First-principles data

Compound & Symmetry & Functional & Remark & Result \\
\hline
LaLuAl2O6 & R32 & PBEsol & - & cell volume (hexagonal axes, 30 atoms) 313.7 Å³ \\
O3 Sc1 Y1 & Imma, no. 74 & SCAN+rVV10 & - & cell volume 249.3 Å³; number of formula units Z 4 \\
FeIr4Si2 & R-3m & TPSS & - & unit cell volume (hexagonal axes) 293.2 Å³; number of formula units Z 3 \\
B2 CoAl & - & optB86b-vdW & - & conventional cell volume 22.79 Å³; number of atoms in the cell 2 \\
Ag1 O4 Re1 & I4_1/a, no. 88 & r²SCAN & - & cell volume V (Z = 4) 333.6 Å³ \\
In2BAs3 & Imm2 & MACE-MPA-0 (machine-learned potential) & - & volume of the conventional unit cell (Z = 2) 287.0 Å³ \\
Ge1 Pd4 Si3 & Pm, no. 6 & PBEsol & - & conventional cell volume 118.8 Å³; number of formula units Z 1 \\
As3 Ga1 In2 & I-4m2, no. 119 & PBEsol+D3 & - & unit cell volume 316.7 Å³; number of formula units Z 2 \\
Pb4 S1 Se2 Te1 & F222, no. 22 & HSE06 & - & unit cell volume 963.1 Å³; number of formula units Z 4 \\
Ag8 F6 S1 & R-3, no. 148 & r²SCAN & - & cell volume (hexagonal axes, Z = 3) 716.4 Å³ \\
Al1 Ga1 Ti2 & Pmmm, no. 47 & PET-OMAD-S (machine-learned potential) & - & unit cell volume 61.64 Å³; number of formula units Z 1 \\
BiFeO3 & R3c & PET-OMat-S (machine-learned potential) & not the ground state & volume of the conventional unit cell (hexagonal axes, Z = 6) 387.9 Å³ \\
Al5 Hf6 Zn1 & Cmmm, no. 65 & PET-OMat-S (machine-learned potential) & - & volume of the conventional unit cell (24 atoms) 448.7 Å³ \\
rock-salt MgS & Fm-3m & vdW-DF3-opt2 & - & cell volume V (Z = 4) 140.4 Å³ \\
Ge1 Mg1 Mn1 Te3 & Pmn2_1, no. 31 & r²SCAN+rVV10 & - & unit cell volume 331.2 Å³; number of atoms in the cell 12 \\
O8 Ta1 W2 & Cmmm, no. 65 & PW91 & - & unit-cell volume (22 atoms) 261.5 Å³; volume per atom 11.89 Å³ \\